Computed values

formula	space group	functional	result
GdAlBr	P-3m1	r2SCAN+rVV10	calculated band gap 0.00 eV
VCoOsBe	F-43m	r2SCAN	crystal density 11.30 g/cm³; energy of cohesion 5.62 eV per atom; DOS at EF 0.07 per eV per atom